1. La11 Pd4 Zn9 (Cmmm, orthorhombic): r²SCAN states at the Fermi level per eV per atom of its element (La 5d) 1.09, states at the Fermi level per eV per atom of its element (La 4f) 0.13, states at the Fermi level per eV per atom of its element (Pd 4d) 0.092, states at the Fermi level per eV per atom of its element (Zn 3d) 0.012
2. Fe3 Ni2 Rh2 (C2/m, monoclinic): r²SCAN states at the Fermi level per eV per atom of its element (Fe 3d) 0.58, states at the Fermi level per eV per atom of its element (Ni 3d) 0.84, states at the Fermi level per eV per atom of its element (Rh 4d) 0.51
3. CaHf4Se8 (R-3m): r2SCAN+rVV10 states at the Fermi level per eV per atom of its element (Ca 3d) 0.15, states at the Fermi level per eV per atom of its element (Hf 5d) 0.74, states at the Fermi level per eV per atom of its element (Se 4p) 0.085
4. Ca1 Ir2 Ta1 (P4/mmm, tetragonal): r²SCAN states at the Fermi level per eV per atom of its element (Ca 3d) 0.37, states at the Fermi level per eV per atom of its element (Ta 5d) 0.63, states at the Fermi level per eV per atom of its element (Ir 5d) 0.31
5. Ag1 Sr1 Te3 V1 (P2_1/m, monoclinic): r2SCAN+rVV10 states at the Fermi level per eV per atom of its element (Ag 4d) 0.086, states at the Fermi level per eV per atom of its element (Sr 4d) 0.11, states at the Fermi level per eV per atom of its element (V 3d) 1.86, states at the Fermi level per eV per atom of its element (Te 5s) 0.006, states at the Fermi level per eV per atom of its element (Te 5p) 0.38
6. La6Ga2N (C2/m): r²SCAN states at the Fermi level per eV per atom of its element (La 5d) 0.64, states at the Fermi level per eV per atom of its element (La 4f) 0.080, states at the Fermi level per eV per atom of its element (Ga 4s) 0.006, states at the Fermi level per eV per atom of its element (Ga 4p) 0.19, states at the Fermi level per eV per atom of its element (N 2p) 0.13
7. Ga1 Nd1 Pd1 (Pnma, orthorhombic): r²SCAN states at the Fermi level per eV per atom of its element (Nd 5d) 0.71, states at the Fermi level per eV per atom of its element (Pd 4d) 0.17, states at the Fermi level per eV per atom of its element (Ga 4s) 0.043, states at the Fermi level per eV per atom of its element (Ga 4p) 0.64
8. Rh9 Si2 Y3 Zn3 (P-62m, hexagonal): r²SCAN states at the Fermi level per eV per atom of its element (Y 4d) 0.22, states at the Fermi level per eV per atom of its element (Rh 4d) 0.40, states at the Fermi level per eV per atom of its element (Zn 3d) 0.009, states at the Fermi level per eV per atom of its element (Si 3p) 0.17
9. Ba1 Cs2 O12 Os3 (R-3m, rhombohedral): r²SCAN states at the Fermi level per eV per atom of its element (Ba 5d) 0.022, states at the Fermi level per eV per atom of its element (Os 5d) 0.39, states at the Fermi level per eV per atom of its element (O 2p) 0.083
10. Ge4 In1 Pt1 Y4 (C2/m, monoclinic): r²SCAN states at the Fermi level per eV per atom of its element (Y 4d) 0.60, states at the Fermi level per eV per atom of its element (Pt 5d) 0.20, states at the Fermi level per eV per atom of its element (In 5s) 0.080, states at the Fermi level per eV per atom of its element (In 5p) 0.19, states at the Fermi level per eV per atom of its element (Ge 4s) 0.027, states at the Fermi level per eV per atom of its element (Ge 4p) 0.18
11. Ca1 Mg1 Rh4 (F-43m, cubic): r²SCAN states at the Fermi level per eV per atom of its element (Ca 3d) 0.12, states at the Fermi level per eV per atom of its element (Rh 4d) 1.42
12. Ag8 Ca3 (C2/m, monoclinic): r²SCAN states at the Fermi level per eV per atom of its element (Ca 3d) 0.41, states at the Fermi level per eV per atom of its element (Ag 4d) 0.029
13. Fr1 O6 Os2 (Fd-3m, cubic): r²SCAN states at the Fermi level per eV per atom of its element (Os 5d) 0.61, states at the Fermi level per eV per atom of its element (O 2p) 0.19
14. Ba2 Sr5 Zn1 (Pbam, orthorhombic): r²SCAN states at the Fermi level per eV per atom of its element (Ba 5d) 0.86, states at the Fermi level per eV per atom of its element (Sr 4d) 0.62, states at the Fermi level per eV per atom of its element (Zn 3d) 0.006
15. Mg1 Pd1 Rh1 Zn1 (F-43m, cubic): r²SCAN states at the Fermi level per eV per atom of its element (Rh 4d) 0.52, states at the Fermi level per eV per atom of its element (Pd 4d) 0.17, states at the Fermi level per eV per atom of its element (Zn 3d) 0.009
16. C1 Hf1 Sb1 Zr1 (P6_3mc, hexagonal): r²SCAN states at the Fermi level per eV per atom of its element (Hf 5d) 0.49, states at the Fermi level per eV per atom of its element (Zr 4d) 0.60, states at the Fermi level per eV per atom of its element (C 2p) 0.095, states at the Fermi level per eV per atom of its element (Sb 5s) 0.024, states at the Fermi level per eV per atom of its element (Sb 5p) 0.57